DFT results

| compound | symmetry | system | method | lowest optical phonon at the zone centre (negative if imaginary) [cm⁻¹] |
|---|---|---|---|---|
| SrBi₂O₆ | No. 162 | +1.5% biaxial strain in the (10-10) plane | r²SCAN | 85.13 |